Calculated properties

HSE06 hybrid DFT gives Au at a substitutional site paired with interstitial C in diamond cubic silicon (space group No. 227) (remark: Au_Si–C_i(+1) can rearrange into a lower defect; Au_Si–C_i can rearrange into a lower defect) an ε(1+/0) − E$_v$ of 0.19 eV and an E$_c$ − ε(1+/0) of 0.96 eV.
r2SCAN+rVV10 predicts that YPt3Ge (space group P4mm) has an E$_f$ of -0.99 eV/atom.